Simulation summary

Task: estimate the r2SCAN+rVV10 result for Li2Mg[B6O7(OH)6]2·2H2O in P-1.
Answer: gap slope with pressure 148 meV/GPa, calculated gap slope with log volume -4.01 eV, calculated least direct gap slope with log volume -4.64 eV and hydrostatic bulk modulus 27.0 GPa

Task: estimate the r2SCAN+rVV10 result for a L12 CuAu3(100)/tetragonal CdZnTe2(001) [zincblende (100)] junction (remark: this method failed a lab check: work of separation).
Answer: work of separation 1.10 J/m²

Task: estimate the Boltzmann equation in the hybrid HSE06 result for Mn1 S2 Zn1 in I-42d (temperature: 300).
Answer: mean width of the phonons, as a share of their frequency, at 300 K by the Boltzmann equation in HSE06 1.85 % and share of the lattice thermal conductivity that is tunnelling between modes at 300 K by the Boltzmann equation in HSE06 1.54 %

Q: What does r²SCAN give for Nb5MoRu2 in I4/mmm?
A: The formation energy is -0.26 eV per atom.

Q: What does r2SCAN+rVV10 give for Dy1 K3 Pr2 S6 in C2/m (remark: 4f levels left out)?
A: The energy above hull is 5 meV/atom and the density is 3.85 g/cm³.

Task: estimate the r2SCAN+U result for Co1 Li4 Mn1 O6 in C2.
Answer: energy above hull 4 meV/atom and density 4.06 g/cm³

Q: What does PBEsol give for C2 Ca1 in I4/mmm (+1.5% isotropic strain within the (001) plane)?
A: The strain normal to the (001) plane is -0.207 %.

Task: estimate the r²SCAN result for Ge2 Sr3 Zn2 in C2/m.
Answer: reflectance (450 nm) 41 %, reflectance (550 nm) 45 %, reflectance (633 nm) 46 % and reflectance (650 nm) 46 %

Task: estimate the r²SCAN result for Al2 Au8 Mg1 in P-1.
Answer: quadrupole coupling size (Al) 2.96 MHz and highest NQR line (Al) 0.835 MHz

Task: estimate the r2SCAN+rVV10 with HSE06 band edges result for S on Te's site in Sn2TeS3 in C2/m (in the growth that favours it most) (remark: Its formation energy is below zero at every Fermi level, so either the crystal takes up this defect in bulk, or a competing phase that would limit it isn't listed).
Answer: formation energy with Fermi level at valence band top (charge +2) -0.13 eV and formation energy with Fermi level at valence band top (charge 0) -0.21 eV

Task: estimate the r²SCAN result for La1 Ru1 Sr1 Y2 in P4/mmm.
Answer: quadrupole coupling size (La) 14.2 MHz, highest NQR line (La) 3.04 MHz, field gradient Vzz (Y) -11.6 ×10²¹ V/m², field gradient's asymmetry (Y) 0.08, field gradient Vzz (Ru) 1.71 ×10²¹ V/m² and field gradient's asymmetry (Ru) 0.00

Q: What does optB86b-vdW give for Au2 Cd1 Sn1 in Pm (remark: doubtful: it includes the strain energy of another functional's geometry)?
A: The formation energy is -0.17 eV per atom.

Task: estimate the r²SCAN result for reznitskyite (CaMgVO4F).
Answer: distance to the next valence band 0.00 eV

Q: What does r2SCAN+rVV10 give for Na2LiTlBr4 in Cmcm?
A: The mean electron effective mass is 1.20 electron masses.

Task: estimate the r2SCAN+U result for F6 Ni1 Sr1 in R-3.
Answer: elastic constant (C11) 49.0 GPa, elastic constant (C12) 17.1 GPa, elastic constant (C13) 18.2 GPa, elastic constant (C33) 60.7 GPa, elastic constant (C44) 22.7 GPa and elastic constant (C14) -6.3 GPa

Q: What does HSE06 give for Sc4N2Te3 in Pnma?
A: The calculated smallest direct gap is 1.787 eV.

Q: What does r2SCAN+U give for B6 Fe1 Li6 Mn5 O18 in Pm?
A: The field gradient Vzz (Fe) is 17.4 ×10²¹ V/m² and the field gradient's asymmetry (Fe) is 0.51.

Task: estimate the HSE06+SOC result for CaSn2S3 in I4/mmm.
Answer: undoped Seebeck coefficient (a, 300 K) 227 μV/K, undoped Seebeck coefficient (a, 600 K) 110 μV/K, undoped Seebeck coefficient (a, 900 K) 75 μV/K, undoped Seebeck coefficient (c, 300 K) 334 μV/K and undoped Seebeck coefficient (c, 600 K) 80 μV/K

Task: estimate the r²SCAN result for O9 P2 Ti2 in C2/m (at a temperature of 300 K).
Answer: median free path (heat carriers) 18 nm, median speed (heat carriers) 3.7 km/s and median lifetime (heat carriers) 4.8 ps

Q: What does r²SCAN give for B1 Co1 Mn1 in Pmma (remark: metallic, and in good metals electrons carry most of the heat)?
A: The bulk over shear modulus is 1.49, the longitudinal sound speed is 7.75 km/s, the transverse sound speed is 4.61 km/s, the mean sound speed is 5.10 km/s, the Debye temperature is 723 K and the minimum lattice thermal conductivity is 2.1 W/(m K).

Task: estimate the r2SCAN+U result for Be3 F9 K1 V1 in P-6c2.
Answer: formation energy -3.38 eV per atom

Q: What does r²SCAN give for K3 Pu1 S6 Sc2 in C2/m?
A: The mean Bader charge (K) is 0.80 e, the mean Bader charge (Sc) is 1.90 e, the mean Bader charge (Pu) is 1.83 e and the mean Bader charge (S) is -1.34 e.

Q: What does HSE06 give for Mg3 Mn1 Ni3 O8 in R-3m?
A: The net magnetic moment is 0.20 μB per atom.

Task: estimate the r2SCAN+rVV10 result for Br7 Cs2 Rb1 Sr2 in I4/mmm.
Answer: distance to the next valence band 0.00 eV

Q: What does r2SCAN+rVV10 give for Ba1 Li1 Sb1 in P63/mmc?
A: The formation energy is -1.15 eV per atom.

Task: estimate the r2SCAN+U result for double perovskite Pr2CoTiO6.
Answer: mean electron effective mass 4.50 electron masses

Task: estimate the r²SCAN result for the (2 1 2) surface of Re3 W1 in P42/mmc.
Answer: surface energy 3.41 J/m²

Q: What does HSE06+SOC give for free holes in Ag1 Al1 S4 Sn1 in Imma?
A: The highest power factor over relaxation time (300 K) is 40 ×10¹⁰ W/(m K² s), the highest power factor over relaxation time (600 K) is 64 ×10¹⁰ W/(m K² s) and the highest power factor over relaxation time (900 K) is 82 ×10¹⁰ W/(m K² s).

Task: estimate the r²SCAN result for Be1 S4 Zn3 in P-43m (at a temperature of 600 K).
Answer: lattice thermal conductivity 7.8 W/(m K), isotopically pure lattice thermal conductivity 8.1 W/(m K), lattice thermal conductivity in 100 nm grains 4.3 W/(m K), lattice thermal diffusivity 3.6 mm²/s, isochoric heat capacity 2.19 MJ/(m³ K) and heat capacity weighted anharmonic linewidth percent of frequency 2.1

Q: What does PET-OMat-S (machine-learned potential) give for Hg2 Mg1 Se1 Te2 in Cm?
A: The lowest optical phonon at the zone centre (negative if imaginary) is 22.19 cm⁻¹, the mean lattice thermal conductivity at 300 K is 0.842 W/(m K) and the mean lattice thermal conductivity at 300 K with a single isotope of each element is 0.844 W/(m K).

Q: What does r²SCAN give for the (0 0 1) surface of Fe1 Y1 in I41/amd?
A: The surface energy is 0.89 J/m².

Task: estimate the PET-OMAD-S (machine-learned potential) result for Mg2 Pb2 Se5 Sn1 in I4/mmm.
Answer: volume 25.1 Å³ per atom